Formula & Space group & Case & Method & Remark & Result \\
\hline
CaLaY2Ru & P4/mmm & neutral Ca-on-La antisite, 30-atom cell & AM05 & - & average DOS within approximately ±0.4 eV of the Fermi level 0.965 states/eV per atom \\
ScAg$_{4}$Sn & F$\bar{4}$3m, cubic & - & rMS-RPBEl & - & average DOS within approximately ±0.4 eV of the Fermi level 0.636 states/eV per atom \\
Co$_{2}$Pd$_{3}$Pt$_{3}$ & Fmmm, orthorhombic & - & r2SCAN meta-GGA & not the ground state & average DOS within approximately ±0.4 eV of the Fermi level 0.978 states/eV per atom; largest single-site spin moment (m$_{max}$) 2.384 Bohr magnetons \\
A15-type V$_{3}$Ge & - & Sn atom occupying a Ge lattice site, 1 in 8 & r2SCAN meta-GGA & - & average DOS within approximately ±0.4 eV of the Fermi level 1.157 states/eV per atom \\
Ni$_{5}$AuSn$_{6}$ & R$\bar{3}$, rhombohedral & -2.25% biaxial strain in the (0001) plane, other dimensions held & r2SCAN meta-GGA & - & average DOS within approximately ±0.4 eV of the Fermi level 0.434 states/eV per atom; strain-induced change in total energy 15.84 meV atom⁻¹; avg. in-plane stress (+ = tension) -6.722 GPa \\
Cu$_{2}$VTe$_{3}$ & P2$_{1}$/m, monoclinic & - & DFT-LDA & - & average DOS within approximately ±0.4 eV of the Fermi level 0.553 states/eV per atom; degree of spin polarisation around E$_{F}$ 68.74 %; largest single-site spin moment (m$_{max}$) 1.270 Bohr magnetons \\
Sr3Pd2Al9 & Immm & Sn substituting for Al (4-fold site), 11.1% Sn & HSE06 hybrid DFT & - & average DOS within approximately ±0.4 eV of the Fermi level 0.332 states/eV per atom \\
Np$_{2}$Te$_{5}$ & P4$_{2}$/nmc, tetragonal & +1.5% uniaxial strain along [110] & r2SCAN meta-GGA & - & average DOS within approximately ±0.4 eV of the Fermi level 0.879 states/eV per atom; degree of spin polarisation around E$_{F}$ 52.22 %; largest single-site spin moment (m$_{max}$) 3.656 Bohr magnetons; strain-induced change in total energy 0.635 meV atom⁻¹; uniaxial stress (tension positive) 0.404 GPa \\
W$_{5}$Mo$_{7}$ & P2/m, monoclinic & - & r2SCAN meta-GGA & - & average DOS within approximately ±0.4 eV of the Fermi level 0.528 states/eV per atom \\
Mg3Y6Cu2Ni & Cmmm & +1% biaxial strain in the (010) plane & vdW-DF3-opt2 & - & average DOS within approximately ±0.4 eV of the Fermi level 0.863 states/eV per atom \\
K$_{2}$NiBr$_{5}$ & P4/mmm, tetragonal & Cl atom occupying a Br lattice site (5-fold site), 1 in 20 & r²SCAN+rVV10 & doubtful: the cells may differ in a second way, such as a distortion that only some of them made, so their differences needn't come from the stated change & average DOS within approximately ±0.4 eV of the Fermi level 0.289 states/eV per atom; degree of spin polarisation around E$_{F}$ 37.77 %; net spin magnetic moment per cell 3.445 Bohr magnetons; largest single-site spin moment (m$_{max}$) 1.270 Bohr magnetons \\
Cs$_{2}$ZnCl$_{2}$F$_{3}$ & Cmmm, orthorhombic & - & DFT (PBEsol) & - & average DOS within approximately ±0.4 eV of the Fermi level 0.333 states/eV per atom; G$_{VRH}$ 14.71 GPa; VRH-averaged elastic modulus E 37.97 GPa; largest normal-mode wavenumber at the simulation cell's Brillouin-zone center 476.3 cm^-1; ν$_{VRH}$ 0.291; longitudinal sound speed in the polycrystalline material 3.404 km/s \\
Ti$_{2}$WMoTe$_{8}$ & Pmm2, orthorhombic & Ta atom occupying a Mo lattice site, 1 in 4 & HSE06 hybrid DFT & - & average DOS within approximately ±0.4 eV of the Fermi level 0.398 states/eV per atom \\
Sr$_{2}$Rh$_{3}$AgSb$_{4}$ & P$\bar{4}$m2, tetragonal & - & r²SCAN+SOC & - & average DOS within approximately ±0.4 eV of the Fermi level 0.537 states/eV per atom \\
Mo$_{3}$VSe$_{8}$ & Imm2, orthorhombic & - & r²SCAN+rVV10 & - & average DOS within approximately ±0.4 eV of the Fermi level 0.337 states/eV per atom \\
CaRuIrSi$_{2}$ & I$\bar{4}$m2, tetragonal & - & DFT-LDA & - & average DOS within approximately ±0.4 eV of the Fermi level 0.417 states/eV per atom \\
Mg$_{2}$ScWO$_{6}$ & R3, rhombohedral & - & WC & - & average DOS within approximately ±0.4 eV of the Fermi level 0.541 states/eV per atom \\
W$_{2}$Mo$_{2}$Si$_{5}$Ge$_{3}$ & I4mm, tetragonal & - & DFT-LDA & - & average DOS within approximately ±0.4 eV of the Fermi level 0.177 states/eV per atom \\
Hf$_{3}$Ta$_{2}$VN$_{6}$ & P3m1, trigonal & - & DFT (PBEsol) & doubtful & average DOS within approximately ±0.4 eV of the Fermi level 0.350 states/eV per atom \\
Hf$_{2}$ZrGa$_{3}$Al$_{6}$ & Fmmm, orthorhombic & - & MS-B86bl & - & average DOS within approximately ±0.4 eV of the Fermi level 0.312 states/eV per atom \\
Pt$_{2}$CuAl & I4/mmm, tetragonal & neutral Pt-on-Cu antisite, 32-atom cell & AM05 & - & average DOS within approximately ±0.4 eV of the Fermi level 0.282 states/eV per atom \\
Ni3Al8 & C2/m & neutral Ni vacancy (next to 11 Al and 1 Ni), 33-atom cell & MVS & - & average DOS within approximately ±0.4 eV of the Fermi level 0.446 states/eV per atom \\
Ag9Ge2O8I & C2/m & N substituting for O (site 3 of 3), 1 in 16 & DFT-LDA & - & average DOS within approximately ±0.4 eV of the Fermi level 0.312 states/eV per atom \\
WV$_{2}$IrO$_{8}$ & Imm2, orthorhombic & Mo atom occupying a vanadium lattice site (site 2 of 2), 1 in 6 & HSE12s & - & average DOS within approximately ±0.4 eV of the Fermi level 0.000 states/eV per atom; net spin magnetic moment per cell 8 Bohr magnetons; largest single-site spin moment (m$_{max}$) 1.664 Bohr magnetons \\